Calculated properties

When ordered Cs0.5Rb0.5YSe2 (#187) is calculated with GGA-PBEsol (remark: without LO-TO splitting), the highest zone-center phonon is 225 cm⁻¹.

When BaZnSnS4 (#43) is calculated with r2SCAN+rVV10 and r2SCAN, the strongest infrared line is 335 cm-1, the strongest infrared line's intensity is 186 km/mol, the total infrared intensity is 1948 km/mol and the highest polar longitudinal frequency is 392 cm-1.